Li4HfS4 (C2/m) by r²SCAN → r²SCAN bandgap excluding SOC 1.77 eV
RbAgZnSe₂ (No. 67) by r²SCAN → r²SCAN bandgap excluding SOC 2.03 eV
C₄H₅CuN₂S₃ (No. 14) by r²SCAN → r²SCAN bandgap excluding SOC 1.92 eV
MgSbO₂Cl (No. 11) by r²SCAN → r²SCAN bandgap excluding SOC 3.68 eV
Y2HgOsO8 (Cmmm) by r²SCAN → r²SCAN bandgap excluding SOC 0.72 eV
K3La3ZrO8 (R-3m) by r²SCAN → r²SCAN bandgap excluding SOC 4.05 eV
C2H4N8O2Zn (C2/c) by r²SCAN → r²SCAN bandgap excluding SOC 4.69 eV
MgScGaS₄ (No. 74) by r²SCAN → r²SCAN bandgap excluding SOC 0.80 eV
C₈H₁₃I₂NO (No. 4) by r²SCAN → r²SCAN bandgap excluding SOC 2.71 eV
antiperovskite Ca₃SnO (No. 221) by r²SCAN → r²SCAN bandgap excluding SOC 0.14 eV
CsRb₂Bi₂Cl₉ (No. 164) by r²SCAN → r²SCAN bandgap excluding SOC 3.39 eV
Ba3Ge2As4 (C2/c) by r²SCAN → r²SCAN bandgap excluding SOC 0.89 eV